First-principles data

compound & space group & system & functional & remark & result & lab value \\
\hline
AsGaInP & No. 24 & - & PBEsol & - & excess enthalpy over a mechanical mixture of P$\bar{4}$m2 In$_2$PAs and P$\bar{4}$m2 Ga$_2$PAs 6.279 meV per atom & - \\
AcBiFe$_2$O$_6$ & No. 8 & - & r²SCAN+rVV10 & - & mass density 8.51 g/cm3; energy relative to the most stable decomposition products 5 meV per atom; cohesive energy of the solid 5.53 eV/atom & - \\
Rb2NbCl6 & I4/mmm & - & r²SCAN & - & bulk modulus B$_0$ 14 GPa & - \\
AuNiSn$_2$ & No. 164 & (10$\bar{1}$0)-oriented surface, 10.8 Å thick layer & RPBE & doubtful: it includes the strain energy of another functional's geometry & γ$_{surf}$ 0.63 J m-2 & - \\
Ag$_2$HgI$_4$ & No. 111 & - & r²SCAN+D4 & - & formation enthalpy -0.31 eV/atom & - \\
CdCo$_4$O$_8$V & No. 8 & - & r²SCAN+U & the magnetic order is undecided & largest atomic magnetic moment 2.48 μB; saturation magnetization 0.08 T & - \\
cubic Laves phase Pt$_2$Sr & - & - & anisotropic Eliashberg theory in PBEsol & - & anisotropic Eliashberg T$_c$ 1.0 K & superconducting temperature = 0.7 K (C15) \\
MnF2 & Fd-3m & - & r²SCAN+U & - & formation enthalpy -2.72 eV/atom & MnF2 (P42/mnm): formation enthalpy = -190 kcal/mol (298 K) \\
CdGeN$_2$ & No. 166 & - & LDA & doubtful & average ε$_∞$ 9.874; directionally averaged long-wavelength refractive index 3.142 & - \\
InSnTe$_2$ & No. 166 & - & r²SCAN+rVV10, for the best-conducting or the mean polarisation & - & photon energy at which the imaginary part of the interband dielectric function reaches 1 (highest-conductivity polarization or polarization average) 0.43 eV; energy ħω_pl of the lowest plasma resonance (highest-conductivity or mean polarisation) 14.45 eV & - \\
ClNa & - & (001) biaxial strain, ε = -1.5% & r²SCAN & - & strain energy 3.269 meV per atom; mean in-plane stress (negative in compression) -1.167 GPa & - \\
BaO$_4$W & No. 180 & - & HSE06 & - & calculated minimum direct band gap 6.32 eV & - \\